First-principles data

r²SCAN+DMFT at 600 K with a fixed double counting predicts that MnPt5 [Cmmm] (remark: with mostly assumed scattering) has a paramagnet's power factor at 600 K by DMFT of 0.0 μW/(cm K²) and a paramagnet's electronic thermal conductivity at 600 K by DMFT of 43.4 W/(m K).